crystal & symmetry & method & result \\
\hline
LuTaRu$_4$Sn$_2$ & P4/mmm & r2SCAN meta-GGA & unit-cell volume (Z = 1) 131.8 Å³; volume per atom 16.48 Å³ \\
V$_3$Ga$_3$Al$_2$ & Pmmm & mBEEF & unit-cell volume 112.0 Å³; number of formula units Z 1 \\